First-principles data

According to optB86b-vdW, tetragonal gamma-LiAlO2 has a cell volume of 169.0 Å³ and a number of formula units Z of 4.
According to LAK, Zn2SiO4 (space group R-3) has a cell volume (hexagonal axes, Z = 18) of 1596 Å³.
At the PBE level, GeZr3O8 (space group P-4m2) shows a cell volume of 136.0 Å³ and a number of atoms in the cell of 12.
According to BLYP, B2 NiMn has a cell volume (2 atoms) of 26.01 Å³.
According to HSE06, SrZnGe2O6 (space group R-3) has a cell volume (hexagonal axes, 30 atoms) of 396.2 Å³ and a volume per atom of 13.21 Å³.
At the r2SCAN level, La4Rh2Ir (space group Fdd2) shows a cell volume of 1601 Å³ and a number of atoms in the cell of 56.
At the PET-OMat-S+D3(BJ) (machine-learned potential) level, trigonal S (space group P3_221) (remark: doubtful: it relaxed to a cell whose proportions differ from the given one's by over 8%) shows a cell volume of 209.3 Å³ and a number of atoms in the cell of 9.
At the r2SCAN level, monoclinic gallium oxide Ga3O4 (space group C2/m) shows a cell volume (Z = 22) of 1689 Å³.
According to HISS+SOC, tetragonal In8P7Sb (space group P-4m2) has a cell volume of 418.9 Å³, a number of formula units Z of 1 and a volume per atom of 26.18 Å³.
According to vdW-DF3-opt2, orthorhombic ordered BiSBr0.5Cl0.5 (space group Pmm2) has a cell volume (6 atoms) of 174.6 Å³.
According to PBE+D3(BJ), trigonal Hf2S2SeTe (space group P3m1) has a cell volume of 142.7 Å³ and a number of formula units Z of 1.
At the MACE-MPA-0 (machine-learned potential) level, orthorhombic potassium gold silver oxide K2AuAgO4 (space group Amm2) shows a cell volume of 328.8 Å³ and a number of atoms in the cell of 16.
According to r2SCAN, tetragonal Zr-Ti-Ga compound ZrTi2Ga (space group P4/mmm) has a cell volume of 71.64 Å³ and a number of atoms in the cell of 4.
According to r²SCANh, monoclinic AgCuSiS3 (space group Cc) has a cell volume (24 atoms) of 463.7 Å³.
According to SevenNet-0 (machine-learned potential), trigonal thallium indium antimonide TlIn3Sb4 (space group P3m1) has a cell volume (8 atoms) of 297.6 Å³.
At the r2SCAN level, monoclinic sodium bismuth oxide NaBiO2 (space group C2/c) shows a cell volume of 248.3 Å³ and a number of atoms in the cell of 16.
At the r2SCAN level, orthorhombic ErO(NO3) (space group Aem2) shows a cell volume (24 atoms) of 299.3 Å³ and a volume per atom of 12.47 Å³.
At the PET-MAD-S 1.6 (machine-learned potential) level, orthorhombic titanium vanadium silicide TiVSi4 (space group F222) shows a cell volume (24 atoms) of 314.6 Å³ and a volume per atom of 13.11 Å³.
At the PBEsol level, rhombohedral Ag2PbSe2O8 (space group R-3m) shows a cell volume (hexagonal axes, Z = 3) of 533.4 Å³ and a volume per atom of 13.68 Å³.
According to r2SCAN, tetragonal NaBaAgSiO4 (space group P-42c) has a cell volume (16 atoms) of 229.8 Å³.
According to PBEsol, Pb7S4Se3 (space group R3m) has a cell volume (hexagonal axes, 42 atoms) of 1124 Å³.
According to MACE-MPA-0 (machine-learned potential), trigonal CdHgAsCl (space group P3m1) has a cell volume of 125.8 Å³, a number of atoms in the cell of 4 and a volume per atom of 31.46 Å³.
According to MACE-MPA-0 (machine-learned potential), Ga2B2PSb3 (space group R3m) has a cell volume (hexagonal axes) of 515.0 Å³ and a number of atoms in the cell of 24.
According to MACE-MPA-0 (machine-learned potential), Zr2InC MAX phase (space group P63/mmc) has a cell volume (8 atoms) of 146.9 Å³ and a volume per atom of 18.36 Å³.